Computed values

Compound & Symmetry & Method & Phonon entropy S$_{ph}$(50 K) [J/(mol K)] & Phonon entropy S$_{ph}$(100 K) [J/(mol K)] & Phonon entropy S$_{ph}$(200 K) [J/(mol K)] & Phonon entropy S$_{ph}$(298 K) [J/(mol K)] & Phonon entropy S$_{ph}$(600 K) [J/(mol K)] & Phonon entropy S$_{ph}$(1000 K) [J/(mol K)] \\
\hline
6H-Ta$_{2}$Ba$_{4}$O$_{9}$ & No. 176 & DFT (r2SCAN) & 57 & 150 & 303 & 418 & 652 & 837 \\